First-principles data

crystal & space group & theory & result \\
\hline
BiO6PuRb2 & Fm-3m, No. 225 & r2SCAN+U & computed electronic band gap 1.39 eV \\
Sc2ZnSn2 & P4/mbm & r²SCAN & abs. cross section per particle volume (small sphere in water, 400–700 nm) 14 μm²/μm³; abs. cross section per particle volume (small sphere in water, 700–1350 nm) 5.2 μm²/μm³ \\